{"compound": "La3ONS2", "space_group": "C2/m", "system": "hole carriers", "method": "r²SCAN with spin–orbit coupling", "Seebeck coefficient α for a doping density of 1e+18/cm³ at 600 K [μV K⁻¹]": 784, "Seebeck coefficient α for a doping density of 1e+19/cm³ at 600 K [μV K⁻¹]": 586, "Seebeck coefficient α for a doping density of 1e+20/cm³ at 600 K [μV K⁻¹]": 388, "Seebeck coefficient α for a doping density of 1e+21/cm³ at 600 K [μV K⁻¹]": 190}
{"compound": "IrSiS", "space_group": "P2_1/c", "system": "hole carriers", "method": "r²SCAN with spin–orbit coupling", "remark": "The undoped crystal's own electrons and holes change the coefficient by 10 μV/K or more up to 10¹⁸ per cm³ at 900 K, and the second set's often at heavier doping and lower temperature too. Those values hang on the gap, and on giving electrons and holes the same relaxation time. r2SCAN usually makes a gap too narrow. HSE06 gives these bands a gap of 1.75 eV", "Seebeck coefficient α for a doping density of 1e+18/cm³ at 600 K [μV K⁻¹]": 641, "Seebeck coefficient α for a doping density of 1e+19/cm³ at 600 K [μV K⁻¹]": 445, "Seebeck coefficient α for a doping density of 1e+20/cm³ at 600 K [μV K⁻¹]": 266, "Seebeck coefficient α for a doping density of 1e+21/cm³ at 600 K [μV K⁻¹]": 122}
{"compound": "scheelite-type scandium orthovanadate", "system": "hole carriers", "method": "HSE06 with spin–orbit coupling", "Seebeck coefficient α for a doping density of 1e+18/cm³ at 600 K [μV K⁻¹]": 816, "Seebeck coefficient α for a doping density of 1e+19/cm³ at 600 K [μV K⁻¹]": 617, "Seebeck coefficient α for a doping density of 1e+20/cm³ at 600 K [μV K⁻¹]": 419, "Seebeck coefficient α for a doping density of 1e+21/cm³ at 600 K [μV K⁻¹]": 224}
{"compound": "ordered HgGe0.5Si0.5P2", "space_group": "I-4", "system": "electrons in the conduction band", "method": "r²SCAN with spin–orbit coupling", "Seebeck coefficient α for a doping density of 1e+18/cm³ at 600 K [μV K⁻¹]": -438, "Seebeck coefficient α for a doping density of 1e+19/cm³ at 600 K [μV K⁻¹]": -260, "Seebeck coefficient α for a doping density of 1e+20/cm³ at 600 K [μV K⁻¹]": -122}
{"compound": "CaLaON", "space_group": "P4/mmm", "system": "electrons", "method": "r²SCAN with spin–orbit coupling", "remark": "The undoped crystal's own electrons and holes change the coefficient by 10 μV/K or more up to 10¹⁹ per cm³ at 600 K and up to 10¹⁹ at 900 K, and the second set's often at heavier doping and lower temperature too. Those values hang on the gap, and on giving electrons and holes the same relaxation time. r2SCAN usually makes a gap too narrow. HSE06 gives these bands a gap of 0.90 eV", "Seebeck coefficient α for a doping density of 1e+18/cm³ at 600 K [μV K⁻¹]": -158, "Seebeck coefficient α for a doping density of 1e+19/cm³ at 600 K [μV K⁻¹]": -281, "Seebeck coefficient α for a doping density of 1e+20/cm³ at 600 K [μV K⁻¹]": -142, "Seebeck coefficient α for a doping density of 1e+21/cm³ at 600 K [μV K⁻¹]": -64}
{"compound": "ε-indium(II) selenide", "system": "electrons in the conduction band", "method": "r²SCAN with spin–orbit coupling", "Seebeck coefficient α for a doping density of 1e+18/cm³ at 600 K [μV K⁻¹]": -318, "Seebeck coefficient α for a doping density of 1e+19/cm³ at 600 K [μV K⁻¹]": -142, "Seebeck coefficient α for a doping density of 1e+20/cm³ at 600 K [μV K⁻¹]": -46}
{"compound": "selenium disulphide (SeS2)", "space_group": "P1", "system": "hole carriers", "method": "r²SCAN with spin–orbit coupling", "Seebeck coefficient α for a doping density of 1e+18/cm³ at 600 K [μV K⁻¹]": 712, "Seebeck coefficient α for a doping density of 1e+19/cm³ at 600 K [μV K⁻¹]": 514, "Seebeck coefficient α for a doping density of 1e+20/cm³ at 600 K [μV K⁻¹]": 318, "Seebeck coefficient α for a doping density of 1e+21/cm³ at 600 K [μV K⁻¹]": 137}
{"compound": "Al2Mg2Se5", "space_group": "P-3m1", "system": "electrons in the conduction band", "method": "HSE06 with spin–orbit coupling", "Seebeck coefficient α for a doping density of 1e+18/cm³ at 600 K [μV K⁻¹]": -429, "Seebeck coefficient α for a doping density of 1e+19/cm³ at 600 K [μV K⁻¹]": -251, "Seebeck coefficient α for a doping density of 1e+20/cm³ at 600 K [μV K⁻¹]": -166, "Seebeck coefficient α for a doping density of 1e+21/cm³ at 600 K [μV K⁻¹]": -86}